{"compound": "Zn2AlO2N", "space_group": "Cmc21, orthorhombic", "system": "mobile holes (h⁺)", "method": "r²SCAN + SOC", "thermopower at 900 K for a doping level of 1e+18 cm⁻³ [uV/K]": 837, "thermopower at 900 K for a doping level of 1e+19 cm⁻³ [uV/K]": 639, "thermopower at 900 K for a doping level of 1e+20 cm⁻³ [uV/K]": 442, "thermopower at 900 K for a doping level of 1e+21 cm⁻³ [uV/K]": 257}
{"compound": "bismuth gallium chloride BiGaCl4", "space_group": "C2/c, monoclinic", "system": "mobile holes (h⁺)", "method": "r²SCAN + SOC", "thermopower at 900 K for a doping level of 1e+18 cm⁻³ [uV/K]": 773, "thermopower at 900 K for a doping level of 1e+19 cm⁻³ [uV/K]": 574, "thermopower at 900 K for a doping level of 1e+20 cm⁻³ [uV/K]": 376, "thermopower at 900 K for a doping level of 1e+21 cm⁻³ [uV/K]": 174}
{"compound": "NaHF2", "space_group": "I4/mcm, tetragonal", "system": "mobile holes (h⁺)", "method": "HSE06 + SOC", "thermopower at 900 K for a doping level of 1e+18 cm⁻³ [uV/K]": 943, "thermopower at 900 K for a doping level of 1e+19 cm⁻³ [uV/K]": 744, "thermopower at 900 K for a doping level of 1e+20 cm⁻³ [uV/K]": 546, "thermopower at 900 K for a doping level of 1e+21 cm⁻³ [uV/K]": 347}
{"compound": "tetragonal KSbF6", "space_group": "P42/mcm, tetragonal", "system": "mobile holes (h⁺)", "method": "HSE06 + SOC", "remark": "The holes are so heavy that they may hop rather than move in bands, which the calculation assumes", "thermopower at 900 K for a doping level of 1e+18 cm⁻³ [uV/K]": 920, "thermopower at 900 K for a doping level of 1e+19 cm⁻³ [uV/K]": 721, "thermopower at 900 K for a doping level of 1e+20 cm⁻³ [uV/K]": 523, "thermopower at 900 K for a doping level of 1e+21 cm⁻³ [uV/K]": 326}
{"compound": "barium silicide BaSi2", "space_group": "P4332, cubic", "system": "conduction-band electrons", "method": "HSE06 + SOC", "thermopower at 900 K for a doping level of 1e+18 cm⁻³ [uV/K]": 150, "thermopower at 900 K for a doping level of 1e+19 cm⁻³ [uV/K]": 109, "thermopower at 900 K for a doping level of 1e+20 cm⁻³ [uV/K]": -211, "thermopower at 900 K for a doping level of 1e+21 cm⁻³ [uV/K]": -162}
{"compound": "cesium sulfide Cs2S", "space_group": "Pnma, orthorhombic", "system": "mobile holes (h⁺)", "method": "HSE06 + SOC", "thermopower at 900 K for a doping level of 1e+18 cm⁻³ [uV/K]": 805, "thermopower at 900 K for a doping level of 1e+19 cm⁻³ [uV/K]": 607, "thermopower at 900 K for a doping level of 1e+20 cm⁻³ [uV/K]": 409, "thermopower at 900 K for a doping level of 1e+21 cm⁻³ [uV/K]": 214}
{"compound": "Ag2ZnSnS4", "space_group": "I-4", "system": "holes", "method": "HSE06 + SOC", "thermopower at 900 K for a doping level of 1e+18 cm⁻³ [uV/K]": 726, "thermopower at 900 K for a doping level of 1e+19 cm⁻³ [uV/K]": 528, "thermopower at 900 K for a doping level of 1e+20 cm⁻³ [uV/K]": 335, "thermopower at 900 K for a doping level of 1e+21 cm⁻³ [uV/K]": 162}
{"compound": "LiPN2", "space_group": "I-42d, tetragonal", "system": "conduction-band electrons", "method": "r²SCAN + SOC", "thermopower at 900 K for a doping level of 1e+18 cm⁻³ [uV/K]": -533, "thermopower at 900 K for a doping level of 1e+19 cm⁻³ [uV/K]": -336, "thermopower at 900 K for a doping level of 1e+20 cm⁻³ [uV/K]": -154}
{"compound": "titanium thallium carbide Ti2TlC", "space_group": "P63/mmc, hexagonal", "system": "mobile holes (h⁺)", "method": "r²SCAN + SOC", "remark": "The undoped crystal's own electrons and holes change the coefficient by 10 μV/K or more up to 10²¹ per cm³ at 300 K, up to 10²¹ at 600 K and up to 10²¹ at 900 K, and the second set's often at heavier doping and lower temperature too. Those values hang on the overlap, and on giving electrons and holes the same relaxation time. r2SCAN can close a real gap. HSE06 gives these bands no gap", "thermopower at 900 K for a doping level of 1e+18 cm⁻³ [uV/K]": 29, "thermopower at 900 K for a doping level of 1e+19 cm⁻³ [uV/K]": 29, "thermopower at 900 K for a doping level of 1e+20 cm⁻³ [uV/K]": 29, "thermopower at 900 K for a doping level of 1e+21 cm⁻³ [uV/K]": 29}
{"compound": "KMo3S3", "space_group": "P63/m", "system": "electrons", "method": "HSE06 + SOC", "thermopower at 900 K for a doping level of 1e+18 cm⁻³ [uV/K]": -2, "thermopower at 900 K for a doping level of 1e+19 cm⁻³ [uV/K]": -2, "thermopower at 900 K for a doping level of 1e+20 cm⁻³ [uV/K]": -2}
{"compound": "barium tantalum sulfide BaTaS3", "space_group": "P63/mmc, hexagonal", "system": "conduction-band electrons", "method": "r²SCAN + SOC", "remark": "The undoped crystal's own electrons and holes change the coefficient by 10 μV/K or more up to 10²¹ per cm³ at 300 K, up to 10²¹ at 600 K and up to 10²¹ at 900 K, and the second set's often at heavier doping and lower temperature too. Those values, of which some even have their sign reversed, hang on the overlap, and on giving electrons and holes the same relaxation time. r2SCAN can close a real gap", "thermopower at 900 K for a doping level of 1e+18 cm⁻³ [uV/K]": 4, "thermopower at 900 K for a doping level of 1e+19 cm⁻³ [uV/K]": 4, "thermopower at 900 K for a doping level of 1e+20 cm⁻³ [uV/K]": 5, "thermopower at 900 K for a doping level of 1e+21 cm⁻³ [uV/K]": 11}
{"compound": "Si2(CN2)N2", "space_group": "Aea2, orthorhombic", "system": "mobile holes (h⁺)", "method": "HSE06 + SOC", "thermopower at 900 K for a doping level of 1e+18 cm⁻³ [uV/K]": 854, "thermopower at 900 K for a doping level of 1e+19 cm⁻³ [uV/K]": 656, "thermopower at 900 K for a doping level of 1e+20 cm⁻³ [uV/K]": 458, "thermopower at 900 K for a doping level of 1e+21 cm⁻³ [uV/K]": 262}
{"compound": "Cu2ZrSe2S", "space_group": "C2/m, monoclinic", "system": "mobile holes (h⁺)", "method": "r²SCAN + SOC", "remark": "The undoped crystal's own electrons and holes change the coefficient by 10 μV/K or more up to 10¹⁸ per cm³ at 600 K and up to 10¹⁹ at 900 K, and the second set's often at heavier doping and lower temperature too. Those values hang on the gap, and on giving electrons and holes the same relaxation time. r2SCAN usually makes a gap too narrow", "thermopower at 900 K for a doping level of 1e+19 cm⁻³ [uV/K]": 336, "thermopower at 900 K for a doping level of 1e+20 cm⁻³ [uV/K]": 320, "thermopower at 900 K for a doping level of 1e+21 cm⁻³ [uV/K]": 155}
{"compound": "lithium tantalum niobium oxide Li2TaNbO6", "space_group": "P4mm, tetragonal", "system": "mobile holes (h⁺)", "method": "r²SCAN + SOC", "thermopower at 900 K for a doping level of 1e+18 cm⁻³ [uV/K]": 819, "thermopower at 900 K for a doping level of 1e+19 cm⁻³ [uV/K]": 621, "thermopower at 900 K for a doping level of 1e+20 cm⁻³ [uV/K]": 423, "thermopower at 900 K for a doping level of 1e+21 cm⁻³ [uV/K]": 225}
{"compound": "strontium bismuth vanadium oxide SrBi6V4O20", "space_group": "P-1, triclinic", "system": "mobile holes (h⁺)", "method": "r²SCAN + SOC", "thermopower at 900 K for a doping level of 1e+18 cm⁻³ [uV/K]": 742, "thermopower at 900 K for a doping level of 1e+19 cm⁻³ [uV/K]": 544, "thermopower at 900 K for a doping level of 1e+20 cm⁻³ [uV/K]": 345, "thermopower at 900 K for a doping level of 1e+21 cm⁻³ [uV/K]": 141}
{"compound": "double perovskite Ca2ScTaO6", "system": "mobile holes (h⁺)", "method": "r²SCAN + SOC", "thermopower at 900 K for a doping level of 1e+18 cm⁻³ [uV/K]": 916, "thermopower at 900 K for a doping level of 1e+19 cm⁻³ [uV/K]": 718, "thermopower at 900 K for a doping level of 1e+20 cm⁻³ [uV/K]": 520, "thermopower at 900 K for a doping level of 1e+21 cm⁻³ [uV/K]": 325}